| Crystal | Space group | Theory | Lattice thermal conductivity along a at 300 K by the Boltzmann equation in r2SCAN [W/(m K)] | Lattice thermal conductivity along b at 300 K by the Boltzmann equation in r2SCAN [W/(m K)] | Lattice thermal conductivity along c at 300 K by the Boltzmann equation in r2SCAN [W/(m K)] | Free path beyond which half of the heat is carried at 300 K by the Boltzmann equation in r2SCAN [nm] | Mean lattice thermal conductivity with one isotope of each element at 300 K by the Boltzmann equation in r2SCAN [W/(m K)] | Share of the heat-carrying phonons' scattering that is by four-phonon collisions at 300 K by the Boltzmann equation in r2SCAN [%] |
|---|---|---|---|---|---|---|---|---|
| ilmenite-type sodium niobate | R-3 | r2SCAN meta-GGA | 6.12 | 6.12 | 2.91 | 22.9 | 5.05 | 7.0 |
| Mg5ZnO6 | C2/m | r2SCAN meta-GGA | 18.86 | 17.76 | 18.48 | 75.3 | 18.89 | 7.7 |